At the r2SCAN+rVV10 level, melt-quenched amorphous Si0.54Li0.3Al0.16O1.47 (remark: a learned potential made the glass) shows an electronic dielectric constant of 2.33 and a static dielectric constant of 5.52.

According to r2SCAN+rVV10, melt-quenched amorphous Sn0.52Ge0.3In0.18O1.91 (remark: a learned potential made the glass) has an electronic dielectric constant of 4.09 and a static dielectric constant of 14.1.

According to r2SCAN+rVV10, melt-quenched amorphous Zn0.35In0.33Ga0.32O1.32 (remark: a learned potential made the glass) has an electronic dielectric constant of 4.11 and a static dielectric constant of 14.1.

According to r2SCAN+rVV10, amorphous Ge32S38Te18Se12 (remark: a learned potential made the glass) has an electronic dielectric constant of 6.51 and a static dielectric constant of 10.1.

According to r2SCAN+rVV10, melt-quenched amorphous Ti0.82La0.18O1.91 (remark: a learned potential made the glass) has an electronic dielectric constant of 5.31 and a static dielectric constant of 32.1.

At the r2SCAN+rVV10 level, amorphous Hf75Si25 oxide (remark: a learned potential made the glass) shows an electronic dielectric constant of 3.77 and a static dielectric constant of 14.3.

At the r2SCAN+rVV10 level, melt-quenched amorphous SiOxNy (O:N = 58:42) (remark: a learned potential made the glass; the cells have voids) shows an electronic dielectric constant of 2.89 and a static dielectric constant of 5.61.

According to r2SCAN+rVV10, melt-quenched amorphous Si0.83P0.17O2.085 (remark: a learned potential made the glass) has an electronic dielectric constant of 2.19 and a static dielectric constant of 4.11.